| Compound | Symmetry | Functional | V/N [Å^3/atom] |
|---|---|---|---|
| C7H9LiO9S | No. 2 | r2SCAN+rVV10 | 9.4 |